crystal	symmetry	functional	magnetic moment per formula unit [μB]
rhombohedral Sc₃MgAu₄	R3̄m, No. 166	r2SCAN meta-GGA	0.00